Computed values

compound; space group; theory; unit cell volume (Z = 4) [Å³]
Cs₂KCuF₆; Fm3̄m, cubic; PBEsol; 709.8